According to GGA-PBEsol, Ba3BSbO3 (P63/mmc) (on the lattice of Sr3BSbO3) has a calculated band gap of 1.03 eV. At the r²SCAN level, Fe$_6$Al$_3$VSi$_2$ (Cmmm) (under uniaxial strain of -0.8% in the [001] direction) shows a calculated band gap of 0.00 eV. According to LDA, HfFe$_5$ (F$\bar{4}$3m) (7.5 GPa) has a calculated band gap of 0.00 eV. At the HSE12 level, Fe$_{14}$AlSi (Cmmm) shows a calculated band gap of 0.00 eV. At the HSE06 level, C$_4$H$_{12}$CuN$_2$O$_4$ (P2$_1$/c) shows a calculated band gap of 3.92 eV. According to HSE06, Pt4SeS3 (P-4m2) has a calculated band gap of 1.56 eV. According to HSE06, La$_6$InAgZn$_4$ (I4/mmm) (under uniaxial strain of +1.2% in the [001] direction) has a calculated band gap of 0.00 eV. At the BEEF-vdW level, TiPbSe (P4/nmm) shows a calculated band gap of 0.00 eV. According to HSE06, C2H10MgN8O4 (P21/c) has a calculated band gap of 6.70 eV. At the HSE06 level, AgCuO$_2$ (P2/m) shows a calculated band gap of 0.53 eV. At the HSE06 level, C$_{14}$H$_{10}$N$_2$O$_5$Zn (P2/c) shows a calculated band gap of 2.87 eV. According to HSE06, La$_3$CuSe$_6$ (P2$_1$/m) has a calculated band gap of 1.75 eV. According to r²SCAN, Ba$_2$Pd$_4$Sn$_3$Ge (P$\bar{4}$m2) has a calculated band gap of 0.00 eV. According to r²SCAN, ReAs (P2$_1$3) has a calculated band gap of 0.67 eV. According to HSE06+D3, C$_8$H$_{10}$N$_{14}$O$_4$ (P$\bar{1}$) has a calculated band gap of 3.16 eV. According to CAM-B3LYP, AgIn$_2$PSe$_2$ (I$\bar{4}$m2) (+0.5% (001) biaxial strain) has a calculated band gap of 3.41 eV.